Crystal, Space group, Method, Result
orthorhombic Au2Se3O10, Cmc2_1, r2SCAN+rVV10, unit cell volume (60 atoms) 871.2 Å³
monoclinic NiRuGe2, P2_1/m, LDA, volume of the unit cell 109.7 Å³; number of atoms in the cell 8